Rb2ThPuTe4 in P2/m by r²SCAN+rVV10 → total magnetic moment per formula unit 0.00 μB
Mn3Rh4Ge in Im-3m by r²SCAN+rVV10 → net moment per formula unit 13.24 μB
ScSbTe in Pnma by vdW-DF-cx → magnetic moment per formula unit 0.00 μB
PtCu2Zn in P4/mmm by r²SCAN+rVV10 → magnetic moment 0.00 μB per formula unit
Co4AlSi3 in Im-3m by hybrid DFT (HSE06) → total magnetic moment 3.37 μB/formula unit
Cs2KOsO6 in Fmm2 by DFT (r2SCAN) (remark: the magnetic order is undecided) → magnetic moment 1.0 μB/formula unit
MoMn3N in Pm-3m by DFT (r2SCAN) → total spin moment per formula unit 0.00 μB
Li4Co5O10 in R-3m by DFT (r2SCAN) (remark: the magnetic order is undecided) → magnetic moment 0.00 μB per formula unit
LuPaO4 in R-3m by DFT (r2SCAN) → total magnetic moment 0.00 μB per formula unit
Li3PdPt2 in P-3m1 by DFT (r2SCAN) → total magnetic moment 0.00 μB per formula unit
Mn2ZrGe2 in I4/mmm by hybrid DFT (HSE06) → total magnetic moment per formula unit 6.92 μB
Co4NiCu3 in R-3m by SOGGA (remark: another spin order may be lower) → total spin moment 6.97 μB/formula unit
CuAmCl6 in C2/m by r²SCAN+rVV10 → net moment per formula unit 4.0 μB
TiCo7 in P-6m2 by PBEsol+SOC (remark: doubtful) → total spin moment 8.45 μB per formula unit
CoCl2 in P-3m1 by rev-vdW-DF2 (remark: other calculations of this phase find no net moment) → total spin moment 3.0 μB/formula unit
osmium diselenide (OsSe2) in Pnnm by HSE06+D3 → total magnetic moment 0.00 μB per formula unit
MoTaO4 in P2/m by DFT (LDA) (remark: another spin order may be lower) → M_tot per f.u. 2.89 Bohr magnetons
MnFeGa in I4mm by HSE12s → total spin moment 7.1 μB/formula unit
Ca2VO4 in I4/mmm by TASK (remark: other calculations of this phase find no net moment) → total spin moment per formula unit 1.00 μB
alpha-boron trioxide in P3121 by HSEsol → magnetic moment 0.00 μB per formula unit
TlFeSe2 in C2/m by r²SCAN+rVV10 → total magnetic moment 0.00 μB/formula unit
CaLaSi2 in Amm2 by DFT (r2SCAN) → M_tot per f.u. 0.00 Bohr magnetons
Tl4SiS4 in Cc by DFT (r2SCAN) → total spin moment 0.00 μB per formula unit
CdMnTe2 in R3m by PBE+SOC (remark: not the ground state) → total magnetic moment per formula unit 4.98 μB